First-principles data

TASK gives trigonal InGeCrF₆ (P3) (-0.75% [112̄0] uniaxial strain) a net magnetization of 0.33 μB per atom.
DFT-r2SCAN predicts that a Ca/CdZnTe₂(110) Schottky junction has an areal energy density of the interface of -3.11 J/m2.
DFT-r2SCAN predicts that orthorhombic Nb₄B₃C₂ (Cmcm) has a √⟨u²⟩ per Cartesian component for Nb at 0 K of 0.030 Å, a √⟨u²⟩ per Cartesian component for B at 0 K of 0.053 Å and a √⟨u²⟩ per Cartesian component for C at 0 K of 0.050 Å.
r²SCAN+rVV10 gives orthorhombic VSe₅ (Cmcm) (T = 600 K) a cubic-to-harmonic force ratio in percent at classical thermal displacements of 24, a percent of heat-carrying phonon scattering due to four-phonon processes of 13 and a tunnelling contribution as a percentage of thermal conductivity of 7.
DFT-r2SCAN predicts that CoPd6Pt (C2/m) has a relative change in magnetic moment per unit volumetric strain, (dM/M)/(dV/V) of 0.40 and a bulk modulus B of 189 GPa.
r²SCAN+rVV10 gives MgBe₂N₂(0001) covered by Nb₃Sn(111) (remark: this method failed a lab check: work of separation) a work of separation per unit area of 1.64 J/m2.
DFT-r2SCAN gives monoclinic MnMo₃Nb₆ (P2₁/m) a Fermi-level density of states of 0.77 per eV per atom.
DFT-r2SCAN predicts that orthorhombic RhMn₃Zr₄ (Pmmm) has a volume magnetization μ0M of 0.55 T and a spin polarization of the density of states at the Fermi level of -47 %.
DFT-r2SCAN predicts that tetragonal InZrSc (I4mm) has a DOS within ~0.2 eV of EF of 0.633 states/eV per atom, a mean Fermi velocity ⟨vF⟩ of 3.851 10⁵ m/s, a Voigt–Reuss–Hill shear modulus of 40.11 GPa, a Hill-averaged Young's modulus of 103.6 GPa, a second-order elastic constant C11 of 132.8 GPa and a second-order elastic constant C12 of 43.88 GPa.
DFT-r2SCAN gives the (101) facet of tetragonal CoCu₂Ba₂O₂S₂ (I4/mmm) (terminated by a half-occupied layer of Ba, with Cu beneath, from the bulk band edges) a surface electron affinity of 2.62 eV.
DFT-r2SCAN predicts that rhombohedral AlNiLa₂ (R3m) has a reflectivity at 450 nm of 59 %, a reflectivity at 550 nm of 58 %, a reflectivity at 633 nm of 58 % and a reflectivity at 650 nm of 58 %.
SCAN predicts that tetragonal Al₂ZnMgIr₄ (I4/mmm) has a DOS within ~0.2 eV of EF of 0.289 states/eV per atom.
DFT-r2SCAN gives BiMg2VO6 (Pnma) an electron polaron coupling constant α of 5.44 and an average LO phonon energy of 51 meV.
r²SCAN+rVV10 with HSE06 band edges gives the ErAs(100)/BaZrO₃(100) contact (remark: this method failed a lab check: a barrier's change between two metals on one substrate; 4f levels left out) an Ec − EF at the interface of 1.11 eV and an EF − Ev at the interface of 3.57 eV.
r²SCAN+rVV10 predicts that polar orthorhombic ZrO₂(110) covered by PbSe(110) has a work of separation per unit area of 0.804 J/m2, a shortest interatomic distance across the interface of 2.33 Å and an interface dipole potential step ΔV of 0.668 eV.
DFT-PBEsol gives CsZnAgSe2 (Cmme) an average high-frequency dielectric constant of 5.838 and a directionally averaged long-wavelength refractive index of 2.416.